First-principles data

YNi2Cu10 [Fmmm] was studied in r2SCAN meta-GGA, where its density of electronic states at ε_F equals 0.47 per eV per atom. The (001) surface of BaMn2As2 [I4/mmm] (terminated by a half layer of Ba over As) was studied in r2SCAN meta-GGA (remark: The ionisation energy lies outside the usual range, so it may be wrong), where its outward shift δz of outer Ba atoms with respect to mid-slab equals -0.55 Å. Within HSE06 hybrid DFT, Sr2InBiP [P21/m] is found to have a calculated E_g^SOC of 0.00 eV. C9H9Br3N2O3 [P-1] was studied in r2SCAN+rVV10, where its d_NN(H–N) equals 1.01 Å, its d_NN(C–H) equals 1.09 Å, its d_NN(C–O) equals 1.21 Å, its d_NN(C–N) equals 1.34 Å, its minimum C–C interatomic distance equals 1.39 Å and its d_NN(C–Br) equals 1.86 Å.